DFT results

Y4Mg3Ni (P4/mmm) was studied in DFT (r2SCAN), where its Curie transition temperature equals 31 K, its MFA critical temperature Tc equals 51 K, its TCW equals 51 K and its magnon energy bandwidth equals 254 meV.
Within DFT (r2SCAN), As2CoMn (Pnnm, No. 58) is found to have a Curie transition temperature of 675 K, a MFA critical temperature Tc of 877 K, a TCW of 577 K and a magnon energy bandwidth of 689 meV.